Computed values

r²SCAN predicts that trigonal SrGaAtO6 (P-31c) has an avg. Bader charge (Sr) of 1.72 e, an avg. Bader charge (Ga) of 2.01 e, an avg. Bader charge (At) of 3.31 e and an avg. Bader charge (O) of -1.17 e. r²SCAN+rVV10 gives CoPt2Te6 (C2/m) a shortest Co–Te distance of 2.54 Å and a shortest Pt–Te distance of 2.67 Å. r²SCAN shifted to the HSE06 gap gives 6H-perovskite Ba3SmRu2O9 (remark: 4f levels left out) a calculated onset energy in excess of the band gap E_g of 0.26 eV, a photon energy at which the direct absorption coefficient reaches 10 μm⁻¹ of 1.95 eV, a direct absorption coefficient at 589 nm of 9.4 per μm and a limiting efficiency of a 0.5-micrometre-thick solar cell based on the direct absorption spectrum of 22.3 %. r²SCAN+SOC gives positive charge carriers (holes) in LiNbO3-type MgTiO3 (R3c) a Seebeck coefficient at 900 K and a carrier concentration of 1e+18 cm⁻³ of 873 μV/K, a Seebeck coefficient at 900 K and a carrier concentration of 1e+19 cm⁻³ of 674 μV/K, a Seebeck coefficient at 900 K and a carrier concentration of 1e+20 cm⁻³ of 476 μV/K and a Seebeck coefficient at 900 K and a carrier concentration of 1e+21 cm⁻³ of 283 μV/K. r²SCAN predicts that Ag6Si2O7 (P21) has an average Bader volume of Ag of 18.2 Å^3, an average Bader volume of Si of 2.8 Å^3 and an average Bader volume of O of 13.2 Å^3. HSE06 gives hexagonal HfIrGe (P63mc) a density of electronic states g(E) within roughly 0.4 eV on either side of the Fermi level of 0.444 states/eV per atom. r²SCAN gives Nb substituting for Ta in LiTaCoGa (F-43m) (1 in 8) a calculated widest band gap in the vicinity of the Fermi level of 1.206 eV and a calculated HOMO-LUMO energy gap ΔE_HL of 1.206 eV. r²SCAN+rVV10 gives tetragonal AuGaSe2 (P42/m) a max. phonon frequency of 285 cm^-1, a mean vibrational frequency of 140 cm^-1, a Θ_D from the first moment of the phonon DOS of 268 K, a width of the largest phonon bandgap of 7 cm^-1, a phonon zero-point energy E_ZP of 26.0 meV per atom and a specific heat at constant volume at 298 K of 0.223 J/(g K). r²SCAN gives the (10-11) facet of high quartz (SiO2) (outermost layer O, subsurface Si, from the bulk band edges) an E_vac − E_CBM of 1.84 eV. Experiment gives SiO2 (phase not stated) a surface electron affinity of 0.9 eV. r²SCAN gives orthorhombic Ca5Sn (Cmmm) a Fermi-level density of states g(E_F) in the presence of SOC of 0.59 per eV per atom. r²SCAN predicts that rhombohedral Ti2V2Mo3 (R-3m) (remark: metallic, and in good metals electrons carry most of the heat) has a K/G of 2.72, a longitudinal acoustic velocity of 5.92 km/s, a transverse acoustic velocity of 2.94 km/s, an average acoustic velocity of 3.30 km/s, a Debye temperature of 396 K and a minimum lattice thermal conductivity κ_min of 1.1 W m-1 K-1. HSE06 predicts that GaAl3O6 (P-1) (carriers: electrons) has a min[E_CB2(k) − E_CB1(k)] for k near the CBM (HSE06, up to 5 eV) of 2.39 eV. r²SCAN predicts that tetragonal Zr3Ni4Sb2As2 (I-42m) has a vibrational Helmholtz energy A_vib at 50 K of 33 meV per atom, a vibrational Helmholtz energy A_vib at 100 K of 30 meV per atom, a vibrational Helmholtz energy A_vib at 200 K of 13 meV per atom, a vibrational Helmholtz energy A_vib at 298 K of -14 meV per atom, a vibrational Helmholtz energy A_vib at 600 K of -140 meV per atom and a vibrational Helmholtz energy A_vib at 1000 K of -367 meV per atom. r²SCAN gives cubic RbB6 (Pm-3m) an avg. Bader charge (Rb) of 0.76 e and an avg. Bader charge (B) of -0.13 e. r²SCAN+rVV10 predicts that monoclinic Cs2Ba2US6 (C2/m) has an occupation n_5p per Cs atom of 6.0, an occupied Cs 5p band center relative to the valence band maximum of -7.78 eV, an occupation n_5p per Ba atom of 6.0, an occupied Ba 5p band center relative to the valence band maximum of -11.79 eV, an occupation n_6d per U atom of 2.9 and an occupation n_5f per U atom of 2.7. r²SCAN gives orthorhombic ZnMnCrS4 (Imma) a calculated width of the forbidden gap in the insulating spin sub-band of 1.03 eV. r²SCAN gives cubic Co3PtN (Pm-3m) a size of the spin moment per cobalt atom with spin-orbit interaction included of 1.68 μ_B, a size of the spin moment per platinum atom with spin-orbit interaction included of 0.30 μ_B and a total spin moment (SOC included) of 5.53 μB per formula unit. r²SCAN+U gives MnV3Sb2(PO4)6 (P1) a Mn-site V_zz of 4.69 ×10²¹ V/m², a Mn-site field-gradient asymmetry parameter of 0.07, a Mn NQCC (absolute value) of 37.4 MHz and a maximum manganese nuclear quadrupole resonance (NQR) frequency of 11.2 MHz. PBEsol predicts that trigonal Ca2PdAu3In2 (P3m1) (-1% biaxial strain parallel to (0001)) has a density of electronic states g(E) within roughly 0.2 eV on either side of the Fermi level of 0.475 states/eV per atom, a ΔE vs. the undeformed cell of 2.101 meV per atom and an average in-plane stress (σ_xx + σ_yy)/2 (tensile > 0) of -1.731 GPa. r²SCAN predicts that cubic BaMg3Rh (Pm-3m) has an elastic stiffness constant C11 of 88.9 GPa, an elastic stiffness constant C12 of 20.5 GPa and an elastic stiffness constant C44 of 12.4 GPa. PET-OMAD-S+D3(BJ) (machine-learned potential) predicts that rhombohedral CaTl2O2 (R-3m) has a lowest zone-centre optic mode frequency (negative when imaginary) of 38.71 cm^-1, a lattice thermal conductivity at room temperature, averaged over x, y and z of 3.650 W m-1 K-1, a lattice contribution to the thermal conductivity normal to the c axis at room temperature of 4.831 W m-1 K-1, a κ_L,c(300 K) of 1.290 W m-1 K-1 and a κ_l,avg (300 K, no isotope scattering) of 3.674 W m-1 K-1. r²SCAN predicts that orthorhombic UMoC2 (Pnma) (remark: metallic, and in good metals electrons carry most of the heat) has a K/G of 1.69, a longitudinal acoustic velocity of 6.13 km/s, a transverse acoustic velocity of 3.52 km/s, an average acoustic velocity of 3.91 km/s, a Debye temperature of 500 K and a minimum lattice thermal conductivity κ_min of 1.3 W m-1 K-1. HSE06 gives B-type Y2O3 (+1.5% biaxial strain parallel to (010)) a calculated min. direct gap of 5.794 eV. Measurements on unstrained Y2O3 (Ia-3) find a band gap of 5.6 eV (approximate value). r²SCAN gives orthorhombic Zr2AuGa3 (Fmmm) an abs. cross section per particle volume (small sphere in water, 400–700 nm) of 11 μm²/μm³ and an abs. cross section per particle volume (small sphere in water, 700–1350 nm) of 4.5 μm²/μm³.